Ag7Sn [Fm-3m, No. 225] was studied in DFT-r2SCAN, where its states at Fermi level with spin-orbit coupling equals 0.21 per eV per atom.
Cs2InPu3O12 [R-3m, No. 166] was studied in DFT-r2SCAN, where its computed band gap equals 0.75 eV.
Cu2ZnGeTe4 [I-4, No. 82] was studied in DFT-r2SCAN, where its lattice constant a equals 6.022 Å, its lattice constant c equals 11.99 Å, its density equals 5.921 g/cm³ and its mean distance to the nearest neighbour equals 2.580 Å. Experiment gives Cu2ZnGeTe4 (stannite, I-42m) a density of 6.067 g/cm³ (300 K, X-ray).
Within r2SCAN+rVV10 shifted to the HSE06 gap, Tl2CuSbS4 [I-4, No. 82] is found to have a computed onset above band gap of 0.08 eV, an onset of direct absorption at 10 per μm of 1.97 eV, a direct absorption at 589 nm of 27 per μm and an efficiency of an ideal solar cell 0.5 μm thick by direct absorption of 27.9 %.
Within r2SCAN+rVV10 with HSE06 band edges, P-4m2 InGaAs2(100) [zincblende (110)] on P-3m1 ZrSe2(0001) is found to have a valence offset (film less substrate) of 0.61 eV and a conduction offset (film less substrate) of 0.32 eV.
Within DFT-r2SCAN, YCuSc4S8 [R3m, No. 160] is found to have an electrons per atom (filled shells, Y 4d) of 1.8, an electrons per atom (filled shells, Cu 3d) of 9.7, a band centre from the valence band top (filled shells, Cu 3d) of -0.91 eV, an electrons per atom (filled shells, Sc 3d) of 1.6, an electrons per atom (filled shells, S 3p) of 4.8 and a band centre from the valence band top (filled shells, S 3p) of -2.77 eV.
Within DFT-PBEsol, Pb2Zn2Se3Te [Pm, No. 6] (remark: without LO-TO splitting) is found to have a highest zone-center phonon frequency of 211 cm⁻¹.
Be on Al's site in Mg3Al2Si3O12 [Ia-3d] (in the growth that favours it most) was studied in r2SCAN with HSE06 band edges (remark: further charges may be stable), where its formation energy with Fermi level in mid gap equals 1.54 eV.